Calculations on ZrSi3C2Ge2 (P3m1) with PBEsol yield a conventional cell volume of 117.7 Å³, a number of formula units Z of 1 and a volume per atom of 14.72 Å³.
With PBEsol, we obtain for orthorhombic magnesium zinc sulfide (Mg₃Zn₂S₅) (Immm, no. 71) a volume of the conventional unit cell of 335.3 Å³ and a number of formula units Z of 2.
With r2SCAN+U, we obtain for tetragonal hafnium tantalum vanadium oxide (HfTaVO₆) (P4₂nm, no. 102) a unit-cell volume of 208.8 Å³ and a number of formula units Z of 2.
With PET-OMat-S (machine-learned potential), we obtain for hexagonal iron gallium silicide (Fe₃GaSi₂) (P6/mmm, no. 191) a unit cell volume (6 atoms) of 80.94 Å³.
With r2SCAN, we obtain for cubic cesium tantalum sulfide (Cs₃TaS₄) (I4̄3m, no. 217) a unit cell volume of 603.8 Å³ and a number of atoms in the cell of 16.
With BEEF-vdW, we obtain for cubic plutonium bismuth antimonide (Pu₄Bi₃Sb) (Pm3̄m, no. 221) a conventional cell volume of 270.5 Å³ and a number of atoms in the cell of 8.
Calculations on Zn3BN3 (P-6) with r2SCAN yield a unit cell volume of 331.8 Å³, a number of formula units Z of 4 and a volume per atom of 11.85 Å³.
Calculations on hexagonal erbium cobalt germanide (ErCoGe) (P6₃mc, no. 186) with r2SCAN yield a unit cell volume (6 atoms) of 107.6 Å³ and a volume per atom of 17.93 Å³.
With r2SCAN+rVV10, we obtain for rhombohedral iridium selenide (Ir₃Se₈) (R3̄, no. 148) a volume of the conventional unit cell (hexagonal axes) of 642.8 Å³ and a number of atoms in the cell of 33.
With SCAN+rVV10, we obtain for Hf3In2 (R-3m) a unit cell volume (hexagonal axes, 15 atoms) of 315.1 Å³.
With r2SCAN, we obtain for orthorhombic Ca₃GeO (Imma, no. 74) a conventional cell volume of 417.1 Å³, a number of formula units Z of 4 and a volume per atom of 20.85 Å³.
Calculations on monoclinic RbCdI₂Cl (P2₁/m, no. 11) with r2SCAN+rVV10 yield a cell volume (Z = 2) of 379.3 Å³ and a volume per atom of 37.93 Å³.
With r2SCAN, we obtain for monoclinic Be₂B₂O₅ (P2₁, no. 4) a conventional cell volume (18 atoms) of 127.6 Å³ and a volume per atom of 7.090 Å³.
With HSE06, we obtain for Pb4CGe3 (P-4m2) a unit-cell volume (8 atoms) of 224.8 Å³.
Calculations on monoclinic Sb₂S (C2/m, no. 12) with vdW-DF-cx yield a unit cell volume (Z = 4) of 346.2 Å³.
Calculations on LaHfGe3 (P63/mmc) with PET-MAD-S 1.6 (machine-learned potential) yield a conventional cell volume of 217.6 Å³, a number of formula units Z of 2 and a volume per atom of 21.76 Å³.
Calculations on PtZnP6 (Pn-3) with HSE06 yield a conventional cell volume (Z = 4) of 555.2 Å³.
With HSEsol, we obtain for K10Pd5Cl24 (P4mm) a unit-cell volume of 1069 Å³, a number of formula units Z of 1 and a volume per atom of 27.40 Å³.
Calculations on cubic scandium tin oxide (Sc₃SnO) (Pm3̄m, no. 221) with MACE-MPA-0 (machine-learned potential) yield a unit cell volume of 90.94 Å³ and a number of atoms in the cell of 5.
With PET-OMat-S (machine-learned potential), we obtain for monoclinic cesium thallium indium telluride (Cs₂TlInTe₂) (Pm, no. 6) a volume of the conventional unit cell (12 atoms) of 573.7 Å³ and a volume per atom of 47.81 Å³.
With PBEsol, we obtain for hexagonal molybdenum germanide (Mo₅Ge₃) (P6₃/mcm, no. 193) a cell volume V (Z = 2) of 239.7 Å³.
With PBEsol, we obtain for ferroelectric orthorhombic ZrO₂ a volume of the unit cell of 134.6 Å³ and a number of atoms in the cell of 12.
Calculations on cubic Ta-Ni compound TaNi₅ (F4̄3m, no. 216) with PBEsol yield a volume of the unit cell (Z = 4) of 274.8 Å³.
Calculations on Ti2MnFe (P4/mmm) with PBE yield a conventional cell volume of 52.36 Å³, a number of atoms in the cell of 4 and a volume per atom of 13.09 Å³.
With PBEsol, we obtain for orthorhombic indium vanadium oxide (InVO₄) (Cmmm, no. 65) a unit cell volume of 135.0 Å³, a number of formula units Z of 2 and a volume per atom of 11.25 Å³.
With PET-MAD-S 1.6 (machine-learned potential), we obtain for monoclinic magnesium tin cadmium telluride (Mg₂SnCdTe₄) (C2/m, no. 12) a cell volume (16 atoms) of 454.2 Å³ and a volume per atom of 28.39 Å³.
With rVV10, we obtain for monoclinic tungsten molybdenum sulfide (W₂Mo₃S₁₀) (Cm, no. 8) a volume of the unit cell of 555.3 Å³ and a number of formula units Z of 2.
With PBEsol, we obtain for monoclinic indium aluminum nitride (In₅AlN₆) (Cm, no. 8) a unit-cell volume of 349.6 Å³ and a number of formula units Z of 2.
With r2SCAN, we obtain for Ba3GaO5 (I4/mcm) a unit cell volume (36 atoms) of 618.7 Å³ and a volume per atom of 17.19 Å³.
With HSE06, we obtain for triclinic Y₁₃HfGe₇Se₇ (P1̄, no. 2) a conventional cell volume of 1363 Å³, a number of formula units Z of 2 and a volume per atom of 24.34 Å³.
Calculations on monoclinic magnesium titanium oxide (Mg₂Ti₇O₁₅) (P2₁/m, no. 11) with r2SCAN+U yield a conventional cell volume of 552.5 Å³ and a number of atoms in the cell of 48.
With SOGGA, we obtain for hexagonal titanium tantalum aluminum carbide (Ti₆TaAlC₄) (P6̄m2, no. 187) a cell volume V of 149.5 Å³ and a number of atoms in the cell of 12.